Computed values

compound & space group & functional & remark & result \\
\hline
K$_{4}$BaF$_{6}$ & C2/m & HSE06 & - & net moment m per formula unit 0.00 μ_B \\
SrZnV$_{2}$O$_{7}$ & P2$_{1}$/c & r2SCAN & - & magnetic moment per formula unit 0.00 μB \\
CuBrCl & Cm & r2SCAN+U+rVV10 & - & net magnetic moment 0.00 μB/formula unit \\
MnSn(PO$_{4}$)$_{2}$ & P2$_{1}$/m & r2SCAN+U & - & total spin moment 0.00 μB/formula unit \\
Co$_{3}$Pt & P-6m2 & BEEF-vdW & - & total spin moment 5.50 μB per formula unit \\
SrMnGe & P4/nmm & PBEsol & other calculations of this phase find no net moment & total magnetic moment 2.16 μB per formula unit \\
ZrMoGa$_{3}$ & C2/m & PBEsol & - & magnetic moment 0.00 μB/formula unit \\
CrAl2 & I4/mmm & r2SCAN & - & net magnetic moment 0.00 μB per formula unit \\
Ca$_{2}$NiN$_{2}$ & I4/mmm & HSE06 & - & total magnetic moment 0.00 μB per formula unit \\
Lu$_{3}$O$_{4}$Cl & Cmcm & r2SCAN & - & net moment 0.00 μB/formula unit \\
CaGa$_{2}$P$_{2}$ & P6$_{3}$/mmc & HSE06 & - & magnetic moment per formula unit 0.00 μB \\
EuHgSn & P6$_{3}$mc & r2SCAN+rVV10 & - & magnetic moment 7.0 μB/formula unit \\
RbNaBa5Sc4Sn4 & I4mm & r2SCAN+rVV10 & the magnetic order is undecided & magnetic moment per formula unit 0.00 μB \\
Cs$_{2}$Ag$_{2}$PaTe$_{4}$ & C222 & r2SCAN+rVV10 & the magnetic order is undecided & total magnetic moment per formula unit 0.00 μB \\
LiTlCa$_{2}$O$_{4}$ & I4/mmm & r2SCAN & - & magnetic moment 0.00 μB per formula unit \\
CsRbMn$_{2}$O$_{3}$ & Pnma & PBE+U & - & total spin moment 0.00 μB/formula unit \\